compound & symmetry & method & result & measured \\
\hline
zinc-blende CuCl & F-43m, No. 216 & hybrid DFT (HSE06) & theoretical direct band gap 2.41 eV; theoretical band gap with SOC 2.34 eV & band gap 3.4 eV (zincblende), band gap 3.4 eV (0 K) \\
RbBiF6 & R-3, No. 148 & DFT (r2SCAN) & 4p-projected electron count per Rb site in the occupied bands 6.0; occupied Rb 4p band center relative to the valence band maximum -5.62 eV; 6s-projected electron count per Bi site in the occupied bands 0.9; occupied Bi 6s band center relative to the valence band maximum -7.31 eV; 6p-projected electron count per Bi site in the occupied bands 0.8; occupied Bi 6p band center relative to the valence band maximum -2.83 eV & - \\